First-principles data

PET-MAD-S 1.6+D3(BJ) (machine-learned potential) gives cubic perovskite O3SrZr a unit cell volume of 70.54 Å³ and a number of formula units Z of 1. GGA-PBEsol predicts that Ti2W10AlCu3 (Fmm2) has a unit cell volume (64 atoms) of 947.0 Å³. r2SCAN meta-GGA gives SrN2 (I4/mmm) a unit cell volume (Z = 2) of 92.52 Å³. GGA-PBEsol gives GeMgO4Zn2 (Pmm2) a unit cell volume of 106.9 Å³ and a number of formula units Z of 1. PET-OMat-S (machine-learned potential) gives SiTa4V (Amm2) a unit cell volume (12 atoms) of 199.3 Å³. r2SCAN meta-GGA gives SrNiAs (P-6m2) a unit cell volume (3 atoms) of 64.62 Å³. GFN1-xTB (tight binding) gives As2In7P5 (I-4m2) a unit cell volume (Z = 2) of 755.4 Å³. GGA-PBEsol gives HfS4Ti (Imma) a unit cell volume of 487.3 Å³ and a number of atoms in the cell of 24. GGA-PBEsol gives Hf3Ta3Zr2V (R3) a unit cell volume (hexagonal axes) of 519.6 Å³, a number of atoms in the cell of 27 and a volume per atom of 19.24 Å³. r2SCAN+rVV10 predicts that Cs2IBr5 (R-3m) has a unit cell volume (hexagonal axes) of 891.6 Å³ and a number of atoms in the cell of 24. rev-vdW-DF2 predicts that Cl6Cs2CuIn (Fm-3m) has a unit cell volume of 1082 Å³, a number of formula units Z of 4 and a volume per atom of 27.05 Å³. r2SCAN+rVV10 predicts that Au3F8 (P21/c) has a unit cell volume (22 atoms) of 308.0 Å³ and a volume per atom of 14.00 Å³. r2SCAN meta-GGA predicts that Cs2CuRbSiTe4 (Cm) has a unit cell volume (Z = 2) of 751.5 Å³ and a volume per atom of 41.75 Å³. HSE06 hybrid DFT gives CrGaTaV5 (Pmm2) a unit cell volume of 108.6 Å³, a number of formula units Z of 1 and a volume per atom of 13.58 Å³. r2SCAN meta-GGA gives Lu23O48SbSr12 (Cm) a unit cell volume (Z = 2) of 2377 Å³ and a volume per atom of 14.15 Å³. GGA-PBEsol predicts that ThSc (P4/mmm) has a unit cell volume of 54.31 Å³, a number of atoms in the cell of 2 and a volume per atom of 27.15 Å³. r2SCAN meta-GGA gives Hf2O8SiZr (I-4m2) a unit cell volume of 287.1 Å³ and a number of atoms in the cell of 24. optB86b-vdW predicts that I2Si (Pnma) has a unit cell volume of 444.2 Å³ and a number of formula units Z of 4. r2SCAN meta-GGA gives AlGa2InSe6 (C2/c) a unit cell volume of 958.0 Å³ and a number of formula units Z of 4. GGA-PBEsol gives GeO6Si2 (C222) a unit cell volume (Z = 2) of 263.8 Å³. GGA-PBEsol predicts that O12ReW3 (P4/mmm) has a unit cell volume of 219.1 Å³, a number of atoms in the cell of 16 and a volume per atom of 13.70 Å³. MACE-MPA-0 (machine-learned potential) gives AlCuHg2Se4 (I-4) a unit cell volume of 420.5 Å³ and a number of atoms in the cell of 16. r2SCAN meta-GGA predicts that Hf2O5Pb (P-1) has a unit cell volume (Z = 2) of 218.9 Å³ and a volume per atom of 13.68 Å³. r2SCAN+D3(BJ)-ATM gives K2O2Pd (Cmc2_1) a unit cell volume (20 atoms) of 325.3 Å³.